We ran r2SCAN+rVV10 on AuCu3-type YIn3 in Pm-3m and found that its total moment μ<sub>tot</sub> is 0.00 μB per formula unit.
We ran r2SCAN on VFeCoIn in F-43m (remark: not the ground state; doubtful) and found that its total moment μ<sub>tot</sub> is 2.54 μB per formula unit.
When MnCo<sub>2</sub>InN in P4/mmm is calculated with mBEEF, the total moment μ<sub>tot</sub> is 5.15 μB per formula unit.
When SrEu<sub>7</sub>Er<sub>8</sub>Te<sub>16</sub> in R-3m is calculated with r2SCAN+rVV10 (remark: 4f moments left out; the magnetic order is undecided), the total moment μ<sub>tot</sub> is 6.89 μB per formula unit.
When Na<sub>2</sub>GaAlTe<sub>4</sub> in I-42m is calculated with HSEsol, the total moment μ<sub>tot</sub> is 0.00 μB per formula unit.
When LiLu(CN2)2 in Pbcn is calculated with r2SCAN+rVV10, the total moment μ<sub>tot</sub> is 0.00 μB per formula unit.
We ran HSE06 on Ni(OH)<sub>2</sub> (nickel hydroxide) in Pmn2<sub>1</sub> and found that its total moment μ<sub>tot</sub> is 0.00 μB per formula unit.
When Be4Se3S in Pmn21 is calculated with HSE06, the total moment μ<sub>tot</sub> is 0.00 μB per formula unit.
When Bi<sub>6</sub>VO<sub>12</sub> in R-3 is calculated with r2SCAN+rVV10, the total moment μ<sub>tot</sub> is 0.00 μB per formula unit.
When PtTiTe<sub>4</sub> in P-3m1 is calculated with r2SCAN (remark: the magnetic order is undecided), the total moment μ<sub>tot</sub> is 0.2 μB per formula unit.
When Cs<sub>2</sub>Hg<sub>2</sub>ZnSnSb<sub>4</sub> in C222 is calculated with HSE06, the total moment μ<sub>tot</sub> is 0.00 μB per formula unit.
We ran r2SCAN+rVV10 on Ba<sub>3</sub>PdBr<sub>4</sub> in I4/mcm and found that its total moment μ<sub>tot</sub> is 0.00 μB per formula unit.